Simulation summary

Compound; Space group; Functional; Result
InSe (indium monoselenide); Pnnm; LDA; volume of the conventional unit cell (Z = 4) 199.5 Å³
CaZrO3; Cmcm; PBEsol; "cell volume (40 atoms) 516.8 Å³; volume per atom 12.92 Å³"
Mo2FeGaN; P4/mmm; PBEsol; "unit cell volume 61.81 Å³; number of formula units Z 1; volume per atom 12.36 Å³"
Au4InSn3; Pmm2; LDA; cell volume (Z = 1) 175.2 Å³
Re3B; Cmcm; PBEsol; "volume of the conventional unit cell 195.9 Å³; number of formula units Z 4"
RuPd3P5; Pc; r²SCAN+rVV10; unit-cell volume (Z = 8) 1122 Å³
BaIrPdGe2; I-4m2; r2SCAN; "conventional cell volume 220.8 Å³; number of formula units Z 2"
FrLiZnS2; I-4m2; r2SCAN; "unit cell volume 239.0 Å³; number of atoms in the cell 10"